Simulation summary

Within DFT (r2SCAN), Mo3Ge on O-terminated diamond(001) is found to have an interface energy of -1.36 J/m².

LaB6 on AlAs(110) was studied in DFT (r2SCAN), where its interface energy equals 1.43 J/m².